DFT results

1. Al-Hf-Ba-O glass (cation ratio Al:Hf:Ba = 41:35:24): r²SCAN (remark: a learned potential made the glass) ε(0) 11.951
2. Ge-Se-Te-Sb glass (27 at.% Se, 26 at.% Te and 19 at.% Sb, balance Ge): r²SCAN (remark: a learned potential made the glass) ε(0) 28.842
3. Al$_{32.1}$Si$_{8.2}$B$_3$O$_{31.7}$N$_{24.9}$ glass: r²SCAN (remark: a learned potential made the glass) ε(0) 9.324
4. In-Zn-Al-Ga-O glass (cation ratio In:Zn:Al:Ga = 62:24:9:5): r²SCAN (remark: a learned potential made the glass) ε(0) 14.716